First-principles data

Calculations on orthorhombic BaSbF5 [Pbcm, orthorhombic] (evaluated at temperature T = 300 K) with DFT-r2SCAN yield a lattice contribution to the thermal conductivity of 0.86 W/m-K, an isotope-pure lattice thermal conductivity (LTC) of 0.86 W/m-K, a lattice thermal conductivity at a grain size of 100 nm of 0.78 W/m-K, a thermal diffusivity due to phonons of 0.41 mm²/s, a CV of 2.10 MJ/(m³ K) and a Cv-weighted anharmonic phonon linewidth as % of frequency of 6.9.
Calculations on cubic HfAuAl intermetallic [F-43m, cubic] (evaluated at temperature T = 600 K) with DFT-r2SCAN yield a lattice contribution to the thermal conductivity of 13 W/m-K, an isotope-pure lattice thermal conductivity (LTC) of 14 W/m-K, a lattice thermal conductivity at a grain size of 100 nm of 6.9 W/m-K, a thermal diffusivity due to phonons of 6.7 mm²/s, a CV of 2.00 MJ/(m³ K) and a Cv-weighted anharmonic phonon linewidth as % of frequency of 0.58.
With r2SCAN+rVV10, we obtain for trigonal BaCa2Sb2 (barium calcium antimonide) [P-3m1, trigonal] (evaluated at temperature T = 600 K) a κL along a of 1.5 W/m-K, a lattice thermal conductivity along the b axis of 1.5 W/m-K and a κL,c of 1.7 W/m-K.
Calculations on orthorhombic Sr4Fe4O11 (strontium iron oxide) [Cmmm, orthorhombic] (evaluated at temperature T = 300 K) with r2SCAN+U yield a κL along a of 3.3 W/m-K, a lattice thermal conductivity along the b axis of 3.6 W/m-K and a κL,c of 3.6 W/m-K.
Calculations on Bi2ZnO6 [P-31m] (at 300 K) with DFT-r2SCAN yield a lattice contribution to the thermal conductivity of 3.6 W/m-K, an isotope-pure lattice thermal conductivity (LTC) of 3.6 W/m-K, a lattice thermal conductivity at a grain size of 100 nm of 2.7 W/m-K, a thermal diffusivity due to phonons of 1.4 mm²/s, a CV of 2.60 MJ/(m³ K) and a Cv-weighted anharmonic phonon linewidth as % of frequency of 3.4.
With DFT-r2SCAN, we obtain for V3S [I-42m] (at 600 K) (remark: metallic, and in good metals electrons carry most of the heat; by r2SCAN, their part is 3.9 W/(m K) at 300 K; the lattice part leaves out scattering by electrons, so may be too high) a lattice contribution to the thermal conductivity of 5.2 W/m-K, an isotope-pure lattice thermal conductivity (LTC) of 5.2 W/m-K, a lattice thermal conductivity at a grain size of 100 nm of 3.8 W/m-K, a thermal diffusivity due to phonons of 1.6 mm²/s, a CV of 3.20 MJ/(m³ K) and a Cv-weighted anharmonic phonon linewidth as % of frequency of 1.9.
Calculations on triclinic BiCoO5As [P-1, triclinic] (evaluated at temperature T = 600 K) with r2SCAN+U yield a lattice contribution to the thermal conductivity of 1.8 W/m-K, an isotope-pure lattice thermal conductivity (LTC) of 1.8 W/m-K, a lattice thermal conductivity at a grain size of 100 nm of 1.5 W/m-K, a thermal diffusivity due to phonons of 0.63 mm²/s, a CV of 2.86 MJ/(m³ K) and a Cv-weighted anharmonic phonon linewidth as % of frequency of 5.9.
With r2SCAN+U, we obtain for rhombohedral FeZr3F15 (iron zirconium fluoride) [R-3c, rhombohedral] (evaluated at temperature T = 300 K) a lattice contribution to the thermal conductivity of 3.6 W/m-K, an isotope-pure lattice thermal conductivity (LTC) of 3.6 W/m-K, a lattice thermal conductivity at a grain size of 100 nm of 3.0 W/m-K, a thermal diffusivity due to phonons of 1.3 mm²/s, a CV of 2.86 MJ/(m³ K) and a Cv-weighted anharmonic phonon linewidth as % of frequency of 3.1.
With DFT-r2SCAN, we obtain for monoclinic Ca2ScTaO6 (calcium scandium tantalum oxide) [P21/m, monoclinic] (evaluated at temperature T = 600 K) a lattice contribution to the thermal conductivity of 2.5 W/m-K, an isotope-pure lattice thermal conductivity (LTC) of 2.5 W/m-K, a lattice thermal conductivity at a grain size of 100 nm of 2.2 W/m-K, a thermal diffusivity due to phonons of 0.78 mm²/s, a CV of 3.17 MJ/(m³ K) and a Cv-weighted anharmonic phonon linewidth as % of frequency of 5.4.
With DFT-r2SCAN, we obtain for rhombohedral Sr2LaIrO6 (strontium lanthanum iridium oxide) [R-3, rhombohedral] (evaluated at temperature T = 300 K) a lattice contribution to the thermal conductivity of 1.9 W/m-K, an isotope-pure lattice thermal conductivity (LTC) of 1.9 W/m-K, a lattice thermal conductivity at a grain size of 100 nm of 1.7 W/m-K, a thermal diffusivity due to phonons of 0.80 mm²/s, a CV of 2.36 MJ/(m³ K) and a Cv-weighted anharmonic phonon linewidth as % of frequency of 4.9.
Calculations on moskvinite YNa2KSi6O15 (evaluated at temperature T = 300 K) with DFT-r2SCAN yield a κL along a of 2.0 W/m-K, a lattice thermal conductivity along the b axis of 1.7 W/m-K and a κL,c of 1.5 W/m-K.
With r2SCAN+rVV10, we obtain for orthorhombic BaGa2Se4 (barium gallium selenide) [Cccm, orthorhombic] (evaluated at temperature T = 600 K) a lattice contribution to the thermal conductivity of 1.3 W/m-K, an isotope-pure lattice thermal conductivity (LTC) of 1.3 W/m-K, a lattice thermal conductivity at a grain size of 100 nm of 1.0 W/m-K, a thermal diffusivity due to phonons of 0.89 mm²/s, a CV of 1.43 MJ/(m³ K) and a Cv-weighted anharmonic phonon linewidth as % of frequency of 3.4.
Calculations on monoclinic LiTa3O8 (lithium tantalum oxide) [P21/c, monoclinic] (evaluated at temperature T = 300 K) with DFT-r2SCAN yield a κL along a of 3.0 W/m-K, a lattice thermal conductivity along the b axis of 4.0 W/m-K and a κL,c of 3.0 W/m-K.
Calculations on rhombohedral La2CoGaO6 (lanthanum cobalt gallium oxide) [R-3, rhombohedral] (evaluated at temperature T = 600 K) with r2SCAN+U yield a κL along a of 1.8 W/m-K, a lattice thermal conductivity along the b axis of 1.8 W/m-K and a κL,c of 2.1 W/m-K.
With DFT-r2SCAN, we obtain for Cs3P6N11 [P4132] (at 300 K) a lattice contribution to the thermal conductivity of 3.1 W/m-K, an isotope-pure lattice thermal conductivity (LTC) of 3.1 W/m-K, a lattice thermal conductivity at a grain size of 100 nm of 2.2 W/m-K, a thermal diffusivity due to phonons of 1.9 mm²/s, a CV of 1.63 MJ/(m³ K) and a Cv-weighted anharmonic phonon linewidth as % of frequency of 0.73.
With DFT-r2SCAN, we obtain for pyrite-type PbO2 [Pa-3] (at 300 K) a lattice contribution to the thermal conductivity of 4.8 W/m-K, an isotope-pure lattice thermal conductivity (LTC) of 4.8 W/m-K, a lattice thermal conductivity at a grain size of 100 nm of 4.1 W/m-K, a thermal diffusivity due to phonons of 1.8 mm²/s, a CV of 2.64 MJ/(m³ K) and a Cv-weighted anharmonic phonon linewidth as % of frequency of 2.8.